Computed values

- Sc2MgGa3 (Fmmm): r2SCAN absorption cross section per particle volume (C_abs/V) for a small sphere immersed in water, 400 to 700 nm 13 μm²/μm³, absorption cross section per particle volume (C_abs/V) for a small sphere immersed in water, 700 to 1350 nm 4.9 μm²/μm³
- RbTaMoSe2S2 (Pmm2): HSE06 calculated energy gap 1.75 eV
- LiTl2GaI4 (P2/m): HSE06 calculated energy gap 1.94 eV
- film of cadmium(0001) [P63/mmc] on PdGa(100) [P213]: r2SCAN+rVV10 work of separation (WoS) 1.46 J m⁻², d_min (film–substrate) 2.71 Å, contact potential difference Φ(Cd) − Φ(PdGa) -0.56 eV
- RhZnAl2 (I-4m2): r2SCAN interband contribution to ε2 at 3 eV 13, interband contribution to ε2 at 5 eV 16
- KPrS2 (R-3m): r2SCAN+rVV10 ΔHf -2.13 eV atom⁻¹
- BaCaAs2O7 (P-1), mobile electrons: HSE06 + SOC absolute Seebeck coefficient S(T = 900 K) at doping level N = 1e+18 cm⁻³ -544 uV/K, absolute Seebeck coefficient S(T = 900 K) at doping level N = 1e+19 cm⁻³ -347 uV/K, absolute Seebeck coefficient S(T = 900 K) at doping level N = 1e+20 cm⁻³ -164 uV/K
- RbCuO2 (Cmcm): r2SCAN E above hull 0.0 meV per atom, energy of cohesion 3.72 eV atom⁻¹, calculated density 3.87 g/cm3
- Ti3Ni4 (R-3): r2SCAN (remark: metallic, and in good metals electrons carry most of the heat) B/G 4.50, speed of longitudinal sound waves 5.79 km/s, sound velocity vT (shear mode) 2.40 km/s, Debye sound velocity vD 2.71 km/s, T_Debye 345 K, amorphous limit of the lattice thermal conductivity 1.1 W/m-K
- ordered Hf0.5Zr0.5O2 (Pc), hydrogen interstitial defect adjacent to tungsten substituting for hafnium, ordered alloy structure: HSE06 (remark: some electrons of W_Hf–H_i(-3) may be the host's own) metastable (3-/4-) charge transition level above the VBM 5.51 eV, metastable (3-/4-) charge transition level below the CBM 0.08 eV
- YCoNi3Sn6 (Cm), -3% biaxial strain in the (001) plane, other dimensions held: PBEsol+DMFT largest long-lived d-shell local moment in the paramagnetic state 0.107 μ_B, max. d-shell μ_inst 1.313 μ_B, mass enhancement factor 1.146
- FeNiRuAl (F-43m): r2SCAN lightness (L*) 79, color coordinate a* 0.00, CIELAB yellow-blue coordinate b* -2, C* 2
- ordered SnSe0.5S1.5 (Cm): r2SCAN (remark: signs depend on the cell's orientation) second harmonic generation (SHG) coefficient d32 -6.73 pm/V, second harmonic generation (SHG) coefficient d11 -4.72 pm/V, second harmonic generation (SHG) coefficient d13 -3.20 pm/V, second harmonic generation (SHG) coefficient d33 0.86 pm/V, second harmonic generation (SHG) coefficient d31 -0.13 pm/V, second harmonic generation (SHG) coefficient d12 -0.06 pm/V
- Pd5Ag4Au (P4/mmm): r2SCAN absorption cross section per particle volume (C_abs/V) for a small sphere immersed in water, 400 to 700 nm 22 μm²/μm³, absorption cross section per particle volume (C_abs/V) for a small sphere immersed in water, 700 to 1350 nm 5.9 μm²/μm³
- LiMnF4 (P21/c): HSE06 calculated direct band gap 3.84 eV
- TlCuSe2 (I-42d), at the r2SCAN geometry: mTASK calculated energy gap 0.00 eV
- La3YCu2 (Pmc21): r2SCAN K0 43 GPa
- Ga (Cmcm): HSE06 calculated energy gap 0.00 eV; vs expt.: Ga (Cmce): band gap 0 eV (a metal, no gap)
- BaCaHg2As2 (P-3m1): r2SCAN+D3(BJ) average DOS within approximately ±0.2 eV of the Fermi level 0.350 states/eV per atom
- PtNi3Al4 (Im-3m): HSE06 ν (Hill average) 0.329, polycrystalline P-wave velocity 5.813 km/s, shear sound speed (polycrystalline) 2.932 km/s, θD from elastic constants 421.2 K
- TlBr2F (C2/m): r2SCAN+rVV10 (remark: elastically unstable) elastic tensor component C46 -2.0 GPa
- PtF2 (P21/c): r2SCAN shear modulus of elasticity 16 GPa, Young's modulus 43 GPa
- Cs(UO2)2(C2O4)2(OH)·H2O (P21/m): r2SCAN+U shifted to the HSE06 gap n∞ 1.66, electronic contribution to the dielectric constant 2.74, refractive index n (λ = 589 nm) 1.68, long-wavelength birefringence 0.111, refractive-index anisotropy at 589 nm 0.125, Vd 34
- V7Ge (I4/mmm): r2SCAN number of electrons in occupied 3d states per V atom 4.0, occupied V 3d band center relative to the Fermi level -1.48 eV, number of electrons in occupied 4s states per Ge atom 1.4, occupied Ge 4s band center relative to the Fermi level -9.58 eV, number of electrons in occupied 4p states per Ge atom 3.3, occupied Ge 4p band center relative to the Fermi level -3.66 eV
- CsY(SeO3)2 (Pa-3), temperature: 300 K: r2SCAN median mean free path Λ of thermal energy carriers 18 nm, median vg of heat-carrying phonons 2.1 km/s, thermal-conductivity-weighted median phonon lifetime 8.6 ps
- TiCuB (P-3m1): HISS average DOS within approximately ±0.2 eV of the Fermi level 0.299 states/eV per atom
- R3c LiTaO3(11-20) on Pm-3m LaAlO3(110): r2SCAN+rVV10 work of separation (WoS) 3.05 J m⁻², d_min (film–substrate) 1.88 Å, interfacial dipole energy 0.571 eV
- SrPtGa2 (Cmcm): r2SCAN ρ × λ (worst axis) 33.1 ×10⁻¹⁶ Ω m²
- CaTiCl5 (C2/c): PBEsol+DMFT largest long-lived d-shell local moment in the paramagnetic state 1.000 μ_B, max. d-shell μ_inst 1.395 μ_B
- film of platinum(111) [Fm-3m] on hafnium(0001) [P63/mmc]: r2SCAN+rVV10 work of separation (WoS) 6.08 J m⁻², d_min (film–substrate) 2.53 Å, contact potential difference Φ(Pt) − Φ(Hf) 1.26 eV
- Sb2Te (Cmcm): HSE06 calculated SOC-corrected band gap 0.00 eV
- CaTi gate electrode on hafnium oxide: r2SCAN with HSE06 band edges (remark: a learned potential made the glass; doubtful) EF − Ev at the interface 4.592 eV